First-principles data

[r2SCAN meta-GGA] BaPtF [R-3m]: mean phonon frequency (Ba) = 94 cm-1, mean phonon frequency (Pt) = 118 cm-1, mean phonon frequency (F) = 195 cm-1
[r2SCAN meta-GGA] Ca2Pd3O8 [R-3m]: mean phonon frequency (Ca) = 238 cm-1, mean phonon frequency (Pd) = 265 cm-1, mean phonon frequency (O) = 465 cm-1